DFT results

titanium bismuth antimonide (Ti8BiSb2) (C2/m) / r²SCAN / nearest neighbours (Ti–Ti): 2.77 Å / nearest neighbours (Ti–Sb): 2.82 Å / nearest neighbours (Ti–Bi): 2.92 Å
RaMnP2O7 (P-1) / HSE / sizes of the largest moments within atomic spheres (Mn): 4.19 μB
lithium strontium cobalt nitride (LiSr2CoN2) (P42/mnm) / r²SCAN shifted to the HSE06 gap / refractive index at long wavelengths: 2.52 / electronic permittivity: 6.36 / refractive index at 589 nm: 3.17 / birefringence at long wavelengths: 0.025 / birefringence at 589 nm: 0.220 / onset of direct absorption at 1 per μm: 1.72 eV
Sr-Pt-Al compound SrPt3Al9 (R32) / r²SCAN / states at Fermi level with spin-orbit coupling: 0.21 per eV per atom
CuInSnSe4 (I-4) / HSE / calculated band gap: 1.26 eV; vs measured: CuInSnSe4 (tetragonal): band gap 0.71 eV
C19H15N3O (P-1) / r²SCAN+rVV10 / energy above hull: 254 meV/atom / cohesive energy: 5.21 eV/atom / density: 1.42 g/cm³
GaAuCuLaGe (P-4m2), superlattice with 2/2 periodicity / BLYP / density of states within about 0.4 eV of the Fermi level: 0.410 states/eV per atom
gallium chloride (Ga3Cl7) (Pna21) / r²SCAN+rVV10 / elastic constant (C11): 19.2 GPa / elastic constant (C12): 6.3 GPa / elastic constant (C13): 8.2 GPa / elastic constant (C22): 21.4 GPa / elastic constant (C23): 11.9 GPa / elastic constant (C33): 14.1 GPa
iron platinum antimonide (FePtSb4) (P2/m) / r²SCAN / field gradient Vzz (Fe): -10.1 ×10²¹ V/m² / field gradient's asymmetry (Fe): 0.57
Ca-Pd-Au-Sn compound Ca2Pd3AuSn4 (P-4m2) / r²SCAN / electrons per atom (filled shells, Sn 5p): 3.0 / band centre from the Fermi level (filled shells, Sn 5p): -2.98 eV
Mo3S4Te2 (P3m1), biaxial ε_∥ = -1%, (0001) plane / HSE06+D3(BJ) / volume: 18.8 Å³/atom
AlZnON (Pmc21), at T = 300 K / r²SCAN / lattice thermal conductivity (a): 29 W/(m K) / lattice thermal conductivity (b): 22 W/(m K) / lattice thermal conductivity (c): 26 W/(m K)
YP3N6 (Fdd2), temperature: 300 / r²SCAN / lattice thermal conductivity along c at 300 K by the Boltzmann equation in r2SCAN: 8.74 W/(m K)
tungsten ruthenium boride (WRuB4) (P-6m2), 99Ru Mössbauer effect / r²SCAN / isomer shift against Ru metal (Ru): -0.23 mm/s / quadrupole coupling (Ru): -0.79 mm/s / field gradient Vzz (Ru): -10.2 ×10²¹ V/m² / field gradient's asymmetry (Ru): 0.00
CsSiP2O7F (P21), holes / HSE06+SOC (remark: The holes are so heavy that they may hop rather than move in bands, which the calculation assumes) / Seebeck coefficient at 300 K (doping 1e+18 per cm³): 750 μV/K / Seebeck coefficient at 300 K (doping 1e+19 per cm³): 551 μV/K / Seebeck coefficient at 300 K (doping 1e+20 per cm³): 353 μV/K / Seebeck coefficient at 300 K (doping 1e+21 per cm³): 158 μV/K
ScZrPd6 (P4/mmm) / r²SCAN / field gradient Vzz (Sc): 0.21 ×10²¹ V/m² / field gradient's asymmetry (Sc): 0.00 / quadrupole coupling size (Sc): 1.11 MHz / highest NQR line (Sc): 0.237 MHz